{"formula": "Sr2LuAgF8", "sg": "I4/mmm", "xc": "PBEsol", "remark": "doubtful", "harmonic mean of the directional hole effective masses [m₀]": 6.999}
{"formula": "RhAsS", "sg": "P213", "observed": "RhAsS (phase not stated): band gap 1.2 eV", "xc": "HSE06", "computed energy band gap [eV]": 1.96}
{"formula": "NbSeO4F", "sg": "Pmm2", "xc": "r2SCAN+rVV10", "density ρ [g/cm³]": 4.14, "energy above the convex hull of competing phases [meV/atom]": 131, "cohesive energy Ec [eV/atom]": 5.08}
{"formula": "Rb3BP2", "sg": "C2/c", "xc": "r2SCAN with spin–orbit coupling", "spin splitting ΔEVB [meV]": 0.00, "spin-splitting parameter α of the valence band [eV Å]": 0.00, "conduction band spin-splitting energy [meV]": 0.00, "CB spin-splitting coefficient α [eV Å]": 0.00}